ordered LaIn0.5Al2.5 (No. 38) by r2SCAN => width of the photon-energy range with hyperbolic dispersion 0.00 eV, avg. Im ε_inter for λ from 800 to 2500 nm 38
Ba3CaAl8 (R3m) by r2SCAN => width of the photon-energy range with hyperbolic dispersion 0.00 eV, avg. Im ε_inter for λ from 800 to 2500 nm 40
Y2FeCoSi2 (No. 115) by r2SCAN => width of the photon-energy range with hyperbolic dispersion 0.00 eV, avg. Im ε_inter for λ from 800 to 2500 nm 28
SrPdGe2Si (No. 107) by r2SCAN => width of the photon-energy range with hyperbolic dispersion 0.00 eV, avg. Im ε_inter for λ from 800 to 2500 nm 31
Sr2Cu3AgGe4 (No. 115) by r2SCAN => width of the photon-energy range with hyperbolic dispersion 0.00 eV, avg. Im ε_inter for λ from 800 to 2500 nm 30
Sc4IrPd3 (No. 123) by r2SCAN => width of the photon-energy range with hyperbolic dispersion 0.00 eV, avg. Im ε_inter for λ from 800 to 2500 nm 21
BaPdAu2 (No. 166) by r2SCAN => width of the photon-energy range with hyperbolic dispersion 0.00 eV, avg. Im ε_inter for λ from 800 to 2500 nm 8.6
YIr3Al2 (No. 191) by r2SCAN => width of the photon-energy range with hyperbolic dispersion 0.00 eV, avg. Im ε_inter for λ from 800 to 2500 nm 37
Sr2Ag3Al4Si (No. 115) by r2SCAN => width of the photon-energy range with hyperbolic dispersion 0.00 eV, avg. Im ε_inter for λ from 800 to 2500 nm 34
Pd8Pt2Bi (No. 12) by r2SCAN => width of the photon-energy range with hyperbolic dispersion 0.00 eV, avg. Im ε_inter for λ from 800 to 2500 nm 68
AgMnOTe (P4/nmm) by r2SCAN => width of the photon-energy range with hyperbolic dispersion 1.21 eV, avg. Im ε_inter for λ from 800 to 2500 nm 3.7
SrCa3Pd (No. 38) by r2SCAN => width of the photon-energy range with hyperbolic dispersion 0.00 eV, avg. Im ε_inter for λ from 800 to 2500 nm 31
IrIn6Bi2 (No. 38) by r2SCAN+rVV10 => width of the photon-energy range with hyperbolic dispersion 0.00 eV, avg. Im ε_inter for λ from 800 to 2500 nm 55
MgNi3Si2 (No. 191) by r2SCAN => width of the photon-energy range with hyperbolic dispersion 0.00 eV, avg. Im ε_inter for λ from 800 to 2500 nm 22
Hf5MnRh4 (No. 123) by r2SCAN => width of the photon-energy range with hyperbolic dispersion 0.00 eV, avg. Im ε_inter for λ from 800 to 2500 nm 23
SrMg2PtAu (No. 107) by r2SCAN => width of the photon-energy range with hyperbolic dispersion 0.00 eV, avg. Im ε_inter for λ from 800 to 2500 nm 30
Sc6RuRh5 (Cmmm) by r2SCAN => width of the photon-energy range with hyperbolic dispersion 0.00 eV, avg. Im ε_inter for λ from 800 to 2500 nm 48
SrAg2InAl (No. 44) by r2SCAN => width of the photon-energy range with hyperbolic dispersion 0.00 eV, avg. Im ε_inter for λ from 800 to 2500 nm 29
ScZrAu2 (No. 123) by r2SCAN => width of the photon-energy range with hyperbolic dispersion 0.00 eV, avg. Im ε_inter for λ from 800 to 2500 nm 35
YRuZn2 (No. 11) by r2SCAN => width of the photon-energy range with hyperbolic dispersion 0.00 eV, avg. Im ε_inter for λ from 800 to 2500 nm 48
PtIn5 (No. 140) by r2SCAN => width of the photon-energy range with hyperbolic dispersion 0.00 eV, avg. Im ε_inter for λ from 800 to 2500 nm 62
CaAuZn (No. 44) by r2SCAN => width of the photon-energy range with hyperbolic dispersion 0.00 eV, avg. Im ε_inter for λ from 800 to 2500 nm 30
La2ZnO2 (No. 139) by r2SCAN => width of the photon-energy range with hyperbolic dispersion 0.08 eV, avg. Im ε_inter for λ from 800 to 2500 nm 6.0
Ti3RhGe2 (No. 71) by r2SCAN => width of the photon-energy range with hyperbolic dispersion 0.00 eV, avg. Im ε_inter for λ from 800 to 2500 nm 34
GdZn2 (No. 74) by r2SCAN => width of the photon-energy range with hyperbolic dispersion 0.00 eV, avg. Im ε_inter for λ from 800 to 2500 nm 38
Sc5ZrPt4 (No. 123) by r2SCAN => width of the photon-energy range with hyperbolic dispersion 0.00 eV, avg. Im ε_inter for λ from 800 to 2500 nm 36
SrLaRh5As2 (No. 123) by r2SCAN => width of the photon-energy range with hyperbolic dispersion 0.00 eV, avg. Im ε_inter for λ from 800 to 2500 nm 38
ZrPdCu (No. 107) by r2SCAN => width of the photon-energy range with hyperbolic dispersion 0.00 eV, avg. Im ε_inter for λ from 800 to 2500 nm 13
Zr2Pd (No. 140) by r2SCAN => width of the photon-energy range with hyperbolic dispersion 0.00 eV, avg. Im ε_inter for λ from 800 to 2500 nm 61
ordered Mg1.5Zn3.5Ag (No. 166) by r2SCAN => width of the photon-energy range with hyperbolic dispersion 0.00 eV, avg. Im ε_inter for λ from 800 to 2500 nm 73
Ca3Ag8Au (No. 160) by r2SCAN => width of the photon-energy range with hyperbolic dispersion 0.00 eV, avg. Im ε_inter for λ from 800 to 2500 nm 37
Sr2LaPd4Sn3 (No. 115) by r2SCAN => width of the photon-energy range with hyperbolic dispersion 0.00 eV, avg. Im ε_inter for λ from 800 to 2500 nm 32